Computed values

DFT-r2SCAN predicts that Ga2AlN2P (space group P3m1) (remark: doubtful) has a Drude plasma energy (along c) of 1.355 eV.
DFT-PBEsol gives RhPd (space group P-6m2) (on the lattice of PtPd) a Drude plasma energy (along c) of 5.601 eV, a resistivity times mean free path, ρλ (mean over directions) of 4.942 10⁻¹⁶ Ω m², a resistivity times mean free path, ρλ (in the basal plane) of 4.766 10⁻¹⁶ Ω m² and a resistivity times mean free path, ρλ (along c) of 5.337 10⁻¹⁶ Ω m².